formula; symmetry; case; functional; remark; highest power factor normalised by the relaxation time at 300 K [×10¹⁰ W/(m K² s)]; highest power factor normalised by the relaxation time at 600 K [×10¹⁰ W/(m K² s)]; highest power factor normalised by the relaxation time at 900 K [×10¹⁰ W/(m K² s)]
BaSr2ZrO5; Immm; electrons; r2SCAN+SOC; -; 6.5; 18; 31
TiBa2Se2S2; I4/mmm; holes; r2SCAN+SOC; The undoped crystal's own electrons and holes change the coefficient by 10 μV/K or more up to 10²⁰ per cm³ at 300 K, up to 10²⁰ at 600 K and up to 10²¹ at 900 K, and the second set's often at heavier doping and lower temperature too. Those values, of which some even have their sign reversed, hang on the overlap, and on giving electrons and holes the same relaxation time. r2SCAN can close a real gap. HSE06 gives these bands a gap of 0.36 eV; 15; 35; 42